DFT results

GGA-PBEsol run on BeHgMg₂Se₄ (R3m) (remark: doubtful) finished: average high-frequency dielectric constant = 6.653, n∞ (orientational average) = 2.579
r²SCAN+D4 run on SbNO (Cc) finished: average high-frequency dielectric constant = 3.906, n∞ (orientational average) = 1.976
GGA-PBEsol run on Zr₃N₄ (R3̄m) (remark: doubtful) finished: average high-frequency dielectric constant = 11.22, n∞ (orientational average) = 3.350 [experimental value: Zr3N4 (phase not stated): refractive index = 3.2]
r²SCAN+D3(BJ) run on RbKSb₂F₈ (C2) finished: average high-frequency dielectric constant = 2.286, n∞ (orientational average) = 1.512
r²SCAN run on zinc-blende CdTe (F-43m), +4.5% uniaxial strain along [110], other dimensions held (remark: doubtful) finished: average high-frequency dielectric constant = 7.689, n∞ (orientational average) = 2.773 [experimental value: unstrained CdTe (F-43m): electronic permittivity = 7.3, refractive index = 2.67 (infrared)]
GGA-PBEsol run on RbAlBr₅Cl (P1) finished: average high-frequency dielectric constant = 2.933, n∞ (orientational average) = 1.713
GGA-PBEsol run on SrCaPb₂O₆ (Pmc2₁) (remark: doubtful) finished: average high-frequency dielectric constant = 6.308, n∞ (orientational average) = 2.512
GGA-PBEsol run on ordered AlP₀.₈₇₅As₀.₁₂₅ (F4̄3m) (remark: doubtful) finished: average high-frequency dielectric constant = 8.445, mean κ_lat (T = 300 K) = 47.38 W m-1 K-1, average κL at 300 K (isotopically pure) = 47.38 W m-1 K-1, n∞ (orientational average) = 2.906
r²SCAN+D3(BJ) run on Ca₃AlGa₂Si₂NbO₁₄ (C2) finished: average high-frequency dielectric constant = 3.289, n∞ (orientational average) = 1.813
GGA-PBEsol run on Rb4K2Au4BrCl (Imm2) (remark: doubtful) finished: average high-frequency dielectric constant = 4.990, n∞ (orientational average) = 2.234
GGA-PBEsol run on Zn₅Se₃STe (Cm), biaxially strained by -1% in the (001) plane (remark: doubtful) finished: average high-frequency dielectric constant = 7.572, n∞ (orientational average) = 2.752
GGA-PBEsol run on Mg₂Zn₂STe₃ (Cm) (remark: doubtful) finished: average high-frequency dielectric constant = 6.825, n∞ (orientational average) = 2.612
GGA-PBEsol run on RbAgZnS₂ (C2/c), lattice fixed to that of RbNaZnS₂ (remark: doubtful) finished: average high-frequency dielectric constant = 6.053, n∞ (orientational average) = 2.460
GGA-PBEsol run on ordered Mg₀.₅Cd₀.₅S (Pm) finished: average high-frequency dielectric constant = 4.775, n∞ (orientational average) = 2.185
GGA-PBEsol run on Ca₄Al₃GaO₁₀ (C2/m) finished: average high-frequency dielectric constant = 3.547, n∞ (orientational average) = 1.883
r²SCAN+D3(BJ)-ATM run on ScAgSe2 (R3m), +3% uniaxial strain along [0001], other dimensions held finished: average high-frequency dielectric constant = 8.299, n∞ (orientational average) = 2.881